compound	space group	case	method	result
Na3TaS4	No. 114	-	r2SCANh	calculated lowest direct bandgap 3.19 eV; calculated density 3.39 g/cc; E_hull (compound itself excluded from the hull) 24 meV per atom
TiFeRhAl	No. 216	n-type carriers	HSE06 + spin-orbit coupling	thermoelectric power (TEP) at 300 K with doping of 1e+18 per cubic centimetre -707 uV/K; thermoelectric power (TEP) at 300 K with doping of 1e+19 per cubic centimetre -509 uV/K; thermoelectric power (TEP) at 300 K with doping of 1e+20 per cubic centimetre -312 uV/K; thermoelectric power (TEP) at 300 K with doping of 1e+21 per cubic centimetre -123 uV/K